Simulation summary

RbAu2PO4 in I-42d by r2SCAN meta-GGA => unit cell volume (Z = 4) 945.6 Å³, volume per atom 29.55 Å³
orthorhombic Ti2ZrBaO7 in No. 74 by r2SCAN meta-GGA => unit cell volume (Z = 4) 543.4 Å³
orthorhombic NiY2BaO5 in No. 71 by r2SCAN meta-GGA => unit cell volume 245.3 Å³, number of atoms in the cell 18
orthorhombic Au2Eu2BaSb2 in No. 71 by DFT (PBE) => unit cell volume 427.8 Å³, number of atoms in the cell 14, volume per atom 30.56 Å³
CsBe4Sb3 in P4/mmm by r2SCAN+D4 => unit cell volume (8 atoms) 185.9 Å³
orthorhombic SrO2 in No. 71 by DFT (PBEsol) => unit cell volume (Z = 2) 89.37 Å³
rhombohedral MoTeO6 in No. 148 by HSE06 hybrid DFT => unit cell volume (hexagonal axes) 294.2 Å³, number of formula units Z 3
MoRu in P4/mmm by r2SCAN meta-GGA => unit cell volume (Z = 1) 29.14 Å³
tetragonal Ag2BaAs2 in No. 139 by SevenNet-l3i5 (machine-learned potential) => unit cell volume (Z = 2) 242.8 Å³, volume per atom 24.28 Å³
tetragonal BiSn3Cu4Ba2 in No. 115 by PET-MAD-S 1.6 (machine-learned potential) => unit cell volume (10 atoms) 241.6 Å³, volume per atom 24.16 Å³
orthorhombic Ag2RaGeS4 in No. 23 by r2SCAN+rVV10 => unit cell volume 387.7 Å³, number of formula units Z 2
hexagonal Nb5C6 in No. 193 by DFT (PBEsol) => unit cell volume (Z = 2) 257.9 Å³
cubic AlNiGe in No. 216 by DFT (PBEsol) => unit cell volume (Z = 4) 174.1 Å³
rhombohedral HgPbSe2 in No. 160 by rVV10 => unit cell volume (hexagonal axes) 406.1 Å³, number of formula units Z 3
orthorhombic Al5Rh2Ni in No. 25 by DFT (PBE) => unit cell volume (Z = 1) 114.1 Å³, volume per atom 14.26 Å³
Cd3Hg2S5 in Imm2 by r2SCAN meta-GGA => unit cell volume 514.7 Å³, number of atoms in the cell 20, volume per atom 25.73 Å³
Th2Ge2Sb in I4/mmm by r2SCAN+rVV10 => unit cell volume 536.4 Å³, number of atoms in the cell 20, volume per atom 26.82 Å³
monoclinic Ga3AlTeSe2S in No. 6 by HSE06+D3(BJ) => unit cell volume (8 atoms) 196.1 Å³
tetragonal Cu2ZrGe2 in No. 139 by MACE-MPA-0 (machine-learned potential) => unit cell volume (Z = 2) 155.8 Å³, volume per atom 15.58 Å³
tetragonal AlInP2 in No. 122 by r2SCAN meta-GGA => unit cell volume 366.1 Å³, number of formula units Z 4, volume per atom 22.88 Å³
tetragonal Ir3Ru in No. 139 by PET-OMAD-S (machine-learned potential) => unit cell volume (Z = 2) 110.9 Å³
monoclinic Ta6Zr3BC2 in No. 12 by HSE06 hybrid DFT => unit cell volume 395.3 Å³, number of formula units Z 2
SnGeTe2 in Cm by DFT (PBEsol) => unit cell volume 228.4 Å³, number of atoms in the cell 8
tetragonal Hf2Zr2C3N in No. 139 by DFT (PBEsol) => unit cell volume (Z = 2) 196.1 Å³, volume per atom 12.25 Å³